| Compound | Space group | Functional | Electrons per atom (filled shells, Ba 5p) | Band centre from the Fermi level (filled shells, Ba 5p) [eV] | Electrons per atom (filled shells, Pd 4d) | Band centre from the Fermi level (filled shells, Pd 4d) [eV] | Electrons per atom (filled shells, In 5s) | Band centre from the Fermi level (filled shells, In 5s) [eV] |
|---|---|---|---|---|---|---|---|---|
| BaPdIn2Ge (barium palladium indium germanide) | I4mm | r²SCAN | 5.9 | -13.59 | 9.4 | -3.07 | 1.2 | -5.35 |